First-principles data

| crystal | space group | system | functional | remark | result |
|---|---|---|---|---|---|
| orthorhombic Cr2 Rh1 Ru1 | Pmmn, no. 59 | - | DFT-r2SCAN | - | compression modulus 198 GPa |
| WPd2NiGe2 | P-4m2 | - | DFT-PBEsol | - | formation energy per atom -0.09 eV atom⁻¹ |
| RuAu3 | Pm-3m | - | DFT-PBEsol | - | resistivity ρ at 300 K 32.5 micro-ohm cm |
| monoclinic S1 Se1 Sr4 Te2 | P2/m, no. 10 | - | r2SCAN+rVV10 | - | C44 36.1 GPa; C55 36.1 GPa; C66 27.3 GPa; C15 -10.5 GPa; C25 10.5 GPa; C35 0.0 GPa |
| tetragonal F8 Na2 Pu1 Sr1 | I-4m2, no. 119 | - | r2SCAN shifted to the HSE06 gap | - | real part of the refractive index at 589 nm with the electric field perpendicular to c 1.50; RI at 589 nm (along c) 1.51 |
| Tl2Mg2Mo3O12 | P213 | - | r2SCAN shifted to the HSE06 gap | - | E_onset (direct absorption, α = 10/μm) 5.40 eV; direct-transition absorption coefficient α(589 nm) 0.00 per μm; photovoltaic efficiency limit of a 0.5 μm film from direct optical transitions 0.0 % |
| monoclinic Be1 Ga2 Ge1 N4 | Pc, no. 7 | - | DFT-r2SCAN | - | D_calc 5.58 g cm⁻³; decomposition energy (negative if stable) 31 meV atom⁻¹; cohesive energy per atom 4.74 eV atom⁻¹ |
| monoclinic Li2 Pa1 Pb3 S6 | C2/m, no. 12 | - | DFT-r2SCAN | - | Vzz at the Li nucleus -0.031 ×10²¹ V/m²; lithium electric field gradient (EFG) asymmetry parameter 0.30; magnitude of CQ(Li) 0.030 MHz; Li NQR frequency ν_NQR (highest line) 0.015 MHz |
| Ni7Pd3 | C2/m | - | DFT-r2SCAN | - | D_calc 10.1 g cm⁻³ |
| CoAuSn4 | P4/mmm | - | PET-OMat-S (machine-learned potential) | without LO-TO splitting | highest Γ-point phonon frequency 162 1/cm |
| trigonal Al1 As1 In1 Sb1 | P3m1, no. 156 | (11-20) surface, d_slab = 6.5 Å | WC | - | surface ionization potential (IP) 4.98 eV |
| LaSe2F | Pm | - | r2SCAN+rVV10 | - | compression modulus 41 GPa |